Calculated properties

PET-OMat-S (machine-learned potential) predicts that ZnFe$_{3}$ (R$\bar{3}$m) has a volume of the unit cell (hexagonal axes, Z = 3) of 134.2 Å³ and a volume per atom of 11.18 Å³. r²SCAN gives IrLiTe$_{2}$ (P$\bar{3}$m1) a unit cell volume (Z = 1) of 88.11 Å³ and a volume per atom of 22.03 Å³. r²SCAN gives MoN (Pnma) a volume of the conventional unit cell (Z = 4) of 80.48 Å³. LDA gives Pd$_{4}$W (I4/mmm) a unit-cell volume (Z = 2) of 143.6 Å³. optB88-vdW gives GeSb2S4 (R-3m) a unit cell volume (hexagonal axes, Z = 3) of 491.3 Å³ and a volume per atom of 23.39 Å³. r²SCAN gives GaAs$_{3}$O$_{9}$ (Cc) a unit cell volume of 694.2 Å³ and a number of formula units Z of 4. MACE-MPA-0 (machine-learned potential) gives Pb$_{2}$HfBaO$_{6}$ (F$\bar{4}$3m) a unit cell volume (40 atoms) of 610.2 Å³. r2SCAN+rVV10 predicts that Tb₇NiI₁₂ (terbium nickel iodide) (No. 148) has a unit cell volume (hexagonal axes) of 2150 Å³ and a number of atoms in the cell of 60. PBE+D3(BJ) gives CuI (P4/nmm) a unit cell volume of 99.52 Å³ and a number of formula units Z of 2. PBEsol predicts that Cr$_{2}$CdBaO$_{8}$ (I$\bar{4}$m2) has a volume of the unit cell of 364.3 Å³, a number of formula units Z of 2 and a volume per atom of 15.18 Å³. PBE gives cubic TaPb$_{2}$ScO$_{6}$ (Fm$\bar{3}$m) a unit cell volume (Z = 4) of 552.1 Å³. PET-OMat-S (machine-learned potential) gives Mn$_{2}$Cu$_{2}$AsSb (P4mm) a unit cell volume of 97.03 Å³ and a number of formula units Z of 1. PW91 gives TiSi$_{2}$ (Fm$\bar{3}$m) a conventional cell volume of 215.2 Å³, a number of atoms in the cell of 12 and a volume per atom of 17.94 Å³. r2SCAN+rVV10 predicts that Cs2SbI5 (I4mm) has a unit cell volume of 779.4 Å³ and a number of atoms in the cell of 16. MACE-MPA-0 (machine-learned potential) gives InRuZr$_{6}$ (R$\bar{3}$) a unit cell volume (hexagonal axes) of 511.9 Å³, a number of formula units Z of 3 and a volume per atom of 21.33 Å³. r2SCAN+rVV10 gives HfP$_{2}$Se$_{6}$ (R3) a unit-cell volume (hexagonal axes, 27 atoms) of 724.7 Å³ and a volume per atom of 26.84 Å³.